First-principles data

formula & symmetry & system & method & remark & result \\
\hline
rhombohedral RbGeBr$_{3}$ (rubidium germanium bromide) & R3c & (11$\bar{2}$0)-oriented surface, against: TiO2 & HSE06, as a correction to r2SCAN+rVV10 & a learned potential puts a cut that couldn't be used 0.07 J/m² lower & surface HSE06-calculated ionization energy (IE) 5.01 eV; surface electron affinity χ calculated with HSE06 3.47 eV \\
tetragonal PaP$_{2}$ (protactinium diphosphide) & P4/nmm & - & r²SCAN & - & unscreened Drude ħω_p 4.15 eV; lowest principal unscreened plasma frequency 1.67 eV; lowest plasmon energy 18.11 eV; opaque-surface solar absorptance α$_{sol}$ 48 %; visible transmittance T$_{vis}$ at a film thickness of 10 nm 18 %; spectral width of the indefinite-permittivity range 0.11 eV \\